Formula  Symmetry  Case  Functional  Result
SnBi<sub>4</sub>Se<sub>7</sub> (tin bismuth selenide)  P-3m1  -  DFT (LDA)  incompressibility 49 GPa
Ni<sub>2</sub>AsTe  P-6m2  -  DFT (r2SCAN)  mean Bader charge on nickel atoms 0.11 e; mean Bader charge on arsenic atoms -0.17 e; mean Bader charge on tellurium atoms -0.04 e
RbKAuAs (rubidium potassium gold arsenide)  Ama2  under 6 GPa  DFT-PBEsol  min. optical phonon freq. at Γ (imag. as negative) 51.28 cm-1
SmYO2S  P3m1  -  DFT (r2SCAN)  average electron effective mass 0.68 m_e